DFT results

Q: What does DD-RSH-CAM with spin-orbit coupling give for In4SeS3 (space group R3m)?
A: The calculated excess of the least direct gap over the band gap by DD-RSH-CAM is 0.00 eV.

Q: What does r2SCAN give for Ti3VS6 (space group R-3)?
A: The elastic constant (C11) is 155 GPa, the elastic constant (C12) is 27.1 GPa, the elastic constant (C13) is 35.5 GPa, the elastic constant (C33) is 118 GPa, the elastic constant (C44) is 55.3 GPa and the elastic constant (C14) is -2.3 GPa.

Q: What does r2SCAN give for Sr 3d in infinite-layer SrCuO2 (space group P4/mmm, no. 123) (reference: strontium, in space group 225)?
A: The binding energy from the Fermi level is 131.26 eV, the binding energy shift is -2.94 eV, the initial state part of the shift is -4.13 eV and the screening part of the shift is 1.19 eV.

Task: estimate the r2SCAN+rVV10 shifted to the HSE06 gap result for monoclinic GdBrCl2 (space group C2/m, no. 12).
Answer: onset of direct absorption at 1 per μm 5.66 eV, calculated onset above band gap 0.37 eV, onset of direct absorption at 10 per μm 5.76 eV, direct absorption at 589 nm 0.00 per μm and efficiency of an ideal solar cell 0.5 μm thick by direct absorption 0.0 %

Task: estimate the r2SCAN result for monoclinic CaGeTe2 (space group Pm, no. 6).
Answer: powder d 390 pm/V, largest d with pump and harmonic polarised alike 664 pm/V and Miller ratio 0.247 pm/V

Task: estimate the r2SCAN result for orthorhombic TlCoUS3 (space group Cmcm, no. 63) (at 300 K).
Answer: frequency below which heat is carried in 100 nm grains (50%) 71 cm-1 and frequency below which heat is carried in 100 nm grains (90%) 118 cm-1

Q: What does r2SCAN+rVV10 give for the fcc Au(110)/tetragonal CuGaTe2(110) interface?
A: The shortest distance across is 2.60 Å and the interface dipole is 0.271 eV.

Task: estimate the r2SCAN+rVV10 result for the (10-10) surface of CdS (space group P63mc) (ending in half a plane of CdS over CdS, from the bulk band edges).
Answer: surface ionization energy 6.4 eV
As measured, CdS (phase not stated) has a surface ionisation energy of 7.26 eV (photothreshold).

Q: What does r2SCAN+rVV10 give for silicon aluminum oxynitride glass (Si0.61Al0.39O1.182N0.415) (remark: a learned potential made the glass)?
A: The harmonic heat capacity (500 K) is 0.983 J/(g K) and the harmonic heat capacity (600 K) is 1.05 J/(g K).

Q: What does r2SCAN+rVV10 give for the cubic TiN(100)/rhombohedral GeSb2Te4(0001) interface?
A: The shortest distance across is 3.09 Å and the interface dipole is -1.28 eV.

Q: What does HSE06+SOC give for n-type conduction in hexagonal Rb2GeSi3O9 (space group P63/m, no. 176)?
A: The Seebeck coefficient at 900 K (doping 1e+18 per cm³) is -531 μV/K, the Seebeck coefficient at 900 K (doping 1e+19 per cm³) is -334 μV/K and the Seebeck coefficient at 900 K (doping 1e+20 per cm³) is -154 μV/K.

Q: What does PBEsol give for tetragonal Ac2Sc4O8IBr (space group I4/mmm, no. 139)?
A: The volume is 17 Å³ per atom.

Task: estimate the r2SCAN with HSE06 band edges result for the V_O defect in tetragonal lead(II) titanate (site 1b at 0.5 0.5 0.84, in the growth that favours it most) (remark: further charges may be stable).
Answer: formation energy with Fermi level in mid gap 0.93 eV

Task: estimate the r2SCAN shifted to the HSE06 gap result for RbKCl2F8 (space group I-4).
Answer: onset of direct absorption at 1 per μm 5.54 eV, calculated onset above band gap 0.18 eV, onset of direct absorption at 10 per μm 6.25 eV, direct absorption at 589 nm 0.00 per μm and efficiency of an ideal solar cell 0.5 μm thick by direct absorption 0.0 %

Q: What does r2SCAN+rVV10 give for the β-TeO3(01-12)/rhombohedral Ga2O3(01-12) interface, coincidence cell 2?
A: The work of separation is 2.18 J/m², the shortest distance across is 1.86 Å and the interface dipole is 2.16 eV.

Q: What does PBEsol give for monoclinic Mn2HfZr2S8 (space group C2/m, no. 12)?
A: The volume is 20 Å³ per atom.